First-principles data

formula  space group  functional  result  observed
ZnCr$_{2}$VO$_{6}$  P1, triclinic  r²SCAN+U  T$_{C}$ 47 K; magnetic ordering temperature in the mean-field approximation 97 K; Θ$_{CW}$ 72 K; bandwidth of the spin-wave dispersion 65 meV; spin-wave exchange stiffness D 21 meV Å²; exchange stiffness constant A$_{ex}$ 0.60 pJ/m  -
SnC$_{2}$O$_{4}$  C2/c, monoclinic  DFT-HSE06  ε$_{inf}$ 3.25; optical refractive index 1.80; optical birefringence 0.156; below-gap reflectance 0.082; electronic polarizability α$_{e}$ 9.53 Å³ per formula unit  -
Ga$_{2}$Al$_{4}$InP$_{7}$  Cm, monoclinic  DFT-r2SCAN  hole effective mass (harmonic mean over directions) 0.381 m0; maximum zone-centre vibrational frequency of the computational cell 458.7 1/cm; mixing energy relative to Ga$_{2}$Al$_{5}$P$_{7}$ and Ga$_{2}$In$_{5}$P$_{7}$ in the Imm2 structure 4.121 meV per atom  -
β-GaN  -  DFT-r2SCAN  highest polar longitudinal optical phonon frequency 734 1/cm  zone-centre LO phonon 740 cm⁻¹ (cubic, Raman scattering)